First-principles data

Formula & Space group & Theory & Mean first-shell distance at the P site [angstrom] \\
\hline
AlBGaP$_{3}$ & Cm & HSE06 & 2.147 \\